PBEsol+DMFT run on cesium vanadium sulfide CsVS2 [C2/c, #15], -3% strain along [010], no Poisson relaxation finished: electronic heat capacity coefficient γ = 29.720 mJ/(mol K²)
r2SCAN meta-GGA run on NbVMo [Imma] finished: energy above hull = 38 meV/atom, cohesive energy = 5.65 eV/atom, states at Fermi level = 0.46 per eV per atom, unenhanced Sommerfeld coefficient = 3.27 mJ/(mol K²), density = 8.25 g/cm³
PBEsol+DMFT run on barium nickel silicide BaNi2Si [Pmmn, #59], (100) face, 4.0 Å thick finished: electronic heat capacity coefficient γ = 4.496 mJ/(mol K²)
r²SCAN, harmonic, at constant volume run on ordered Sc1.5Ga0.5N [P63/mmc, #194], element: Ga, at: M finished: harmonic heat capacity at 298 K by r2SCAN = 60.9 J/(mol K)